CdCoP4O12 [C2/c] by r2SCAN+U => closest P–O contact distance 1.47 Å, closest Co–O contact distance 2.05 Å, closest Cd–O contact distance 2.20 Å